Computed values

Calculations on Ti$_4$Ge$_2$N$_7$ (space group R$\bar{3}$m) with r²SCAN yield a minimum ħω_p over polarizations of 0.20 eV, an intermediate-to-maximum principal plasma frequency ratio of 1, a solar-weighted absorptance of a planar surface of 48 %, a light transmittance τ$_v$ of a layer of thickness 200 nm under daylight illumination of 7 %, a Q$_{LSP}$ (−ε′/ε″) at 555 nm of 0.00 and a reflectance (555 nm) of 10 %.
Calculations on Ti$_2$O$_2$N (space group C2/m) (wavelength: 555, thickness: 200) with GGA-PBEsol yield a minimum ħω_p over polarizations of 2.29 eV, an intermediate-to-maximum principal plasma frequency ratio of 0.90, a spectral width of the transparent region above the lowest plasmon frequency of 0.00 eV, a reflectance (555 nm) of 21 %, a Q$_{LSP}$ (−ε′/ε″) at 555 nm of 0.00 and a L* value of 52.
With r²SCAN, we obtain for CaLuHf$_2$N$_4$ (space group R$\bar{3}$m) (wavelength: 1240, thickness: 10) a minimum ħω_p over polarizations of 3.65 eV, an intermediate-to-maximum principal plasma frequency ratio of 1, a spectral width of the transparent region above the lowest plasmon frequency of 1.00 eV, a reflectance (1240 nm) of 91 %, a Q$_{LSP}$ (−ε′/ε″) at 1240 nm of 4.02 and a L* value of 34.